Computed values

compound, symmetry, system, method, remark, result, lab value
BaLa2Rh9, R-3m, -, r2SCAN, -, width of the hyperbolic region 0.00 eV; mean interband ε″ (800–2500 nm) 53, -
TiCr2, Fd-3m, -, r2SCAN, -, electron-phonon resistivity at 300 K 14.0 μΩ-cm, -
TiWCoCu, Pmmm, -1% uniaxial strain along [001], HSE06, -, "near-Fermi-level density of states (DOS, window half-width ≈ 0.2 eV) 0.621 states/eV per atom; avg. Fermi velocity v_F 4.613 10⁵ m/s", -
Sr2WO5, C2/c, -, r2SCAN, -, B/G 1.72; speed of sound (longitudinal) 5.23 km s⁻¹; S-wave velocity V_S 2.99 km s⁻¹; average speed of sound 3.33 km s⁻¹; T_Debye 405 K; minimal lattice thermal conductivity (k_min) 1.0 W/(m·K), -
NiPdSi2, Pmc21, -, r2SCAN, -, optical absorption per unit volume of a small spherical particle in water between 400 and 700 nm 14 μm²/μm³; optical absorption per unit volume of a small spherical particle in water between 700 and 1350 nm 7.6 μm²/μm³, -
Yb7Co4InGe12, P4/m, -, r2SCAN, -, average Yb Bader charge 1.39 e; average Co Bader charge -0.45 e; average In Bader charge -0.52 e; average Ge Bader charge -0.61 e, -
NaCa2Cl5, Cmcm, -, r2SCAN+rVV10 shifted to the HSE06 gap, -, n(0) 1.59; ion-clamped dielectric constant 2.53; n at 589 nm 1.61; birefringence in the long-wavelength limit 0.014; birefringence Δn at 589 nm 0.015; V-number 45, -
TaPd, R-3m, -, RPA@r2SCAN, -, heat of formation -0.14 eV per atom, -
LaMn2C2, Fddd, -, r2SCAN, -, net magnetic moment μ 0.00 μ_B/atom, -
RbK2AgO2, Pnnm, -, r2SCAN+SOC, -, spin splitting of the valence band 0.00 meV; spin-splitting coefficient α_VB 0.00 eV Å; spin-orbit-induced spin splitting in the conduction band 0.00 meV; spin-splitting parameter α of the conduction band 0.00 eV Å, -
YAg3Co4O12, Im-3, -, r2SCAN+U, -, energy above the convex hull 35 meV/atom; mass per unit volume 7.24 g/cm3, -
Li2PaSnCl8, P-1, -, HSE06, -, computed minimum vertical gap between the valence and conduction bands 3.30 eV, -
NbAg2Zn3, P4/mmm, -, r2SCAN, -, B_0 120 GPa, -
Os (0001)/Mo2N (100) (anti-anatase type) interface, -, -, r2SCAN+rVV10, -, work of interfacial separation per unit area 4.44 J m-2; W_ad (capped at 2γ_metal) 4.44 J m-2; Young–Dupré contact angle 77.5 deg; metal–substrate distance 2.24 Å, -
UAsSe, I4/mmm, -, PBEsol+SOC, -, "near-Fermi-level density of states (DOS, window half-width ≈ 0.2 eV) 1.503 states/eV per atom; largest local magnetic moment (spin contribution) 1.558 Bohr magnetons; maximum magnitude of the site-projected orbital moment 2.150 Bohr magnetons", "UAsSe (P4/nmm): ordered moment = 1.36 μB (for U, neutron diffraction)"
TiGa2, I41/amd, -, r2SCAN, -, "plasma energy ħω_p 3.47 eV; v_F,rms 4.89 ×10⁵ m/s; product of electrical resistivity ρ and carrier mean free path λ 20.9 ×10⁻¹⁶ Ω m²; minimum plasma frequency 2.93 eV; highest plasma frequency ω_p in any direction 3.71 eV; resistivity–mean free path product along the best axis 17.9 ×10⁻¹⁶ Ω m²", -
Fe3(SO4)2(OH)5·2H2O, P1, -, r2SCAN+U+rVV10, -, shear modulus 37.2 GPa; E-modulus 89.1 GPa; Poisson ratio (ν) 0.20; mass per unit volume 3.04 g/cm3; B 42.9 GPa; universal anisotropy 0.83, "(H3O)Fe3(SO4)2(OH)6 (hydronium jarosite, R-3m): density = 3.01 g/cm³"
UAu2Si2, P4/nmm, -, r2SCAN, -, "plasma energy ħω_p 3.35 eV; v_F,rms 4.24 ×10⁵ m/s; product of electrical resistivity ρ and carrier mean free path λ 21.0 ×10⁻¹⁶ Ω m²; minimum plasma frequency 2.89 eV; resistivity–mean free path product along the best axis 18.6 ×10⁻¹⁶ Ω m²", -
Ag4Au4Bi, I4/mmm, -, r2SCAN, -, interband imaginary permittivity ε″ at 3 eV 7.3; interband imaginary permittivity ε″ at 5 eV 4.6, -
CaMg5Bi4, P-3m1, -, HSE06+SOC, -, "intrinsic charge-carrier density (n_i, 300 K) 1.3e+19 per cm³; intrinsic charge-carrier density (n_i, 600 K) 3.4e+19 per cm³; intrinsic charge-carrier density (n_i, 900 K) 6.3e+19 per cm³", -
HfGeS3, Pnma, -, r2SCAN, -, net magnetic moment μ 0.00 μ_B/atom, -
Cs3RhH6, Fm-3m, -, optB88-vdW, -, average electron effective mass 0.49 m0, -
TiP-type zirconium monophosphide, -, -, r2SCAN, -, ρ (I ∥ a) at 300 K 26 μΩ-cm; electrical resistivity along the c axis at 300 K 44 μΩ-cm, -
HfFe6Ga6, Immm, -, r2SCAN, -, B_0 137 GPa, -
interface between a-Al0.6Ge0.4O1.7 and GaN, -, -, r2SCAN with hybrid band edges, a learned potential made the glass; this method failed a lab check: barrier for electrons, "conduction band offset (CBO, the insulator minus the semiconductor) 1.75 eV", -
Ag2MgSiSe3S, Cm, "F-on-Se substitution (F_Se), site 4b at 0.11 0.23 0.71, in the growth that favours it most", r2SCAN with HSE06 band edges, -, formation energy (E_F = E_g/2) 1.71 eV, -
LaYNi4In2, Pmm2, -, r2SCAN, -, interband imaginary permittivity ε″ at 3 eV 12; interband imaginary permittivity ε″ at 5 eV 6.6, -
KCrN2, R32, -, r2SCAN, -, volume per atom 15.4 Å^3/atom, -
ZrSnSe4, Imm2, -, LDA, -, heat of formation -0.84 eV per atom, -
KNaMoO2F4, P4/nmm, electrons, HSE06+SOC, "The electrons are so heavy that they may hop rather than move in bands, which the calculation assumes", Seebeck coefficient α for a doping density of 1e+18/cm³ at 900 K -814 μV K⁻¹; Seebeck coefficient α for a doping density of 1e+19/cm³ at 900 K -616 μV K⁻¹; Seebeck coefficient α for a doping density of 1e+20/cm³ at 900 K -417 μV K⁻¹; Seebeck coefficient α for a doping density of 1e+21/cm³ at 900 K -214 μV K⁻¹, -
EuBi2O4Cl, P4/mmm, -, r2SCAN, -, separation of the two highest valence bands in the VBM spin channel 0.00 eV, -
BaSr5S6, C2/m, p-type conduction, r2SCAN+SOC, -, Seebeck coefficient α for a doping density of 1e+18/cm³ at 600 K 676 μV K⁻¹; Seebeck coefficient α for a doping density of 1e+19/cm³ at 600 K 479 μV K⁻¹; Seebeck coefficient α for a doping density of 1e+20/cm³ at 600 K 288 μV K⁻¹; Seebeck coefficient α for a doping density of 1e+21/cm³ at 600 K 133 μV K⁻¹, -